DFT results

[r2SCAN] ZnGa2SnP4 (I-42m), (102) facet: γ_surf = 0.88 J/m2
[r2SCAN] Sr3SbBO3 (P6_3/mmc), (0001) facet (remark: may be polar): γ_surf = 0.90 J/m2
[r2SCAN] La5AgS8 (I-4), (112) facet: γ_surf = 0.67 J/m2
[r2SCAN] Sr4Ga(CN2)N3 (P21/c), (100) surface, ending in N over C: γ_surf = 0.77 J/m2